Simulation summary

Calculations on GaLa$_2$Pd$_6$ [P$\bar{3}$m1] with DFT-r2SCAN yield a ρλ figure of merit along the worst transport axis of 29.4 ×10⁻¹⁶ Ω m².
Calculations on NbTe3 [P21/m] with r2SCAN+rVV10 yield a ρλ figure of merit along the worst transport axis of 377 ×10⁻¹⁶ Ω m².